First-principles data

Task: estimate the r²SCAN result for BaCu5AuP2 (P4/mmm).
Answer: reflectivity at 450 nm 37 %, reflectivity at 550 nm 48 %, reflectivity at 633 nm 48 % and reflectivity at 650 nm 47 %

Q: What does r²SCAN give for NaCuHfTe2S (Cmcm)?
A: The N(E_F) including spin-orbit coupling is 0.009 per eV per atom.

Task: estimate the r²SCAN result for Gd₂O₂Se (P-3m1) (at T = 600 K).
Answer: frequency at which the normalised accumulated lattice thermal conductivity reaches 50% 77 1/cm and frequency at which the normalised accumulated lattice thermal conductivity reaches 90% 132 1/cm

Task: estimate the r²SCAN result for YZr₂N₃ (P4/nmm).
Answer: theoretical VBM–CBM gap 0.0 eV